With r2SCAN meta-GGA, we obtain for Zr2Ni3 (Fdd2) a net magnetic moment of 0.00 μB per formula unit. Calculations on In3Ir5S12 (Cc) with r2SCAN+rVV10 yield a magnetic moment per formula unit of 0.00 μB.